* Ag2RhBr6 in P-31m: r2SCAN+rVV10 unit cell volume (9 atoms) 238.6 Å³, volume per atom 26.51 Å³